Simulation summary

1. Ca2MnPt2 (Immm): PBEsol+DMFT at 600 K with a fixed double counting, paramagnetic DMFT-calculated electronic gap of the paramagnet 0.0 eV, largest DMFT instantaneous on-site magnetic moment (z component) 3.95 μ_B, maximum single-axis long-lived local moment of the paramagnetic phase from DMFT 3.86 μ_B